Computed values

According to r2SCAN+D4, La2TeI2 in P-3m1 has a conventional cell volume of 196.9 Å³ and a number of atoms in the cell of 5.

According to DFT-r2SCAN, SrZnGa in Imm2 has a conventional cell volume of 282.3 Å³ and a number of atoms in the cell of 12.

According to PET-OMat-S (machine-learned potential), InGa4As5 in Imm2 has a conventional cell volume of 498.5 Å³ and a number of atoms in the cell of 20.

At the DFT-r2SCAN level, δ-phase Lu4Hf3O12 shows a conventional cell volume (hexagonal axes) of 714.2 Å³ and a number of formula units Z of 3.

According to DFT (LDA), In4TeS3 in Fmm2 has a conventional cell volume of 798.3 Å³ and a number of formula units Z of 4.

According to DFT-r2SCAN, Ba3AgPdO6 (barium silver palladium oxide) in R-3c has a conventional cell volume (hexagonal axes, 66 atoms) of 1056 Å³.

According to rev-vdW-DF2, SrO3 in Aea2 has a conventional cell volume of 229.1 Å³, a number of atoms in the cell of 16 and a volume per atom of 14.32 Å³.